Computed values

DFT-r2SCAN run on Y2MgSn2 (space group Immm) finished: DOS at E_F with SOC = 0.53 per eV per atom